Computed values

Task: estimate the PET-OMat-S (machine-learned potential) result for ScHf4Tl5 (space group P4/mmm, #123).
Answer: minimum optical phonon frequency ω_min at the Γ point (imaginary modes negative) 27.22 cm⁻¹

Q: What does MACE-MPA-0 (machine-learned potential) give for Cd4HgS5 (space group R-3m, #166) (remark: without LO-TO splitting)?
A: The top zone-centre optical mode is 249 cm⁻¹.

Q: What does r²SCAN give for La2Pt15Au2 (space group R-3m, #166)?
A: The Re εr at 633 nm wavelength is -6.4 and the ε″(633 nm) is 21.

Task: estimate the r2SCAN+rVV10 result for RbNaMoS4 (space group P21/m, #11).
Answer: effective mass of electrons along the crystallographic b axis 0.60 mₑ, electron effective mass along a direction 19° from [100] 1.4 mₑ and electron effective mass at 19° from c* 2.6 mₑ

Task: estimate the PET-OMAD-S (machine-learned potential) result for Ag2Sn3GeTe6 (space group C2/m, #12).
Answer: ΔEf -0.2 eV per atom

Q: What does r²SCAN give for Ca3Cu2Zn2As4 (space group P-3m1, #164) (remark: may be too low, without LO-TO splitting)?
A: The maximum phonon frequency is 250 cm⁻¹.

Q: What does MS2 give for VSi (space group P213)?
A: The average DOS within approximately ±0.2 eV of the Fermi level is 0.450 states/eV per atom.

Q: What does r2SCAN+U give for MnPaAsO6 (space group P-31c, #163)?
A: The energy separation to the next valence band of the same spin is 0.10 eV.

Q: What does r²SCAN give for Ti2Pd9In (space group P4/mmm, #123)?
A: The spectral width of the indefinite-permittivity range is 0.00 eV and the mean imaginary part of the interband dielectric function from 800 to 2500 nm is 35.

Task: estimate the r2SCAN+rVV10 result for the (430) surface of NF3 (space group Pnma, #62).
Answer: surface energy σ 0.1 J/m2

Task: estimate the r2SCAN+rVV10 result for a-HfO2-Ta2O5-La2O3 (molar ratio 85.7:11.4:2.9) (remark: a learned potential made the glass).
Answer: average Hf Born effective charge Z* 5.06 e, average La Born effective charge Z* 4.38 e, average O Born effective charge Z* -2.50 e and average Ta Born effective charge Z* 5.87 e

Q: What does Boltzmann equation in r2SCAN+rVV10 give for rhombohedral Bi2Te3 (temperature: 300)?
A: The directionally averaged lattice contribution to the thermal conductivity at 300 K (DFT, r2SCAN) is 1.72 W/mK, the κ_lat along the lowest-conductivity axis (T = 300 K, BTE, r²SCAN) is 0.75 W/mK, the r2SCAN Boltzmann-transport lattice thermal conductivity anisotropy (highest/lowest direction) at 300 K is 2.93, the mean relative phonon linewidth at 300 K (BTE, r2SCAN) is 2.11 % and the coherence fraction κC/(κP + κC) at 300 K from r2SCAN BTE calculations is 5.05 %.
Measurements on it find a thermal conductivity of 2 W/(m K) (300 K).

Q: What does HSE give for MgGa2Te3Se (space group P1, #1)?
A: The computed smallest direct band-gap energy Eg,dir is 2.44 eV, the computed band gap in the presence of spin-orbit coupling is 2.12 eV and the computed direct band gap with SOC is 2.18 eV.

Task: estimate the r2SCAN+rVV10 result for α-Al(100) grown on orthorhombic SrHfO3(010) (remark: this method failed a lab check: work of separation).
Answer: work of separation 1.29 J/m2

Task: estimate the r²SCAN result for MgB4 (space group Pnma, #62).
Answer: K0 165 GPa

Q: What does r²SCAN give for ErFe2Si2 (space group I4/mmm, #139)?
A: The average Bader volume of Er is 14.8 Å3, the average Bader volume of Fe is 13.1 Å3 and the average Bader volume of Si is 17.7 Å3.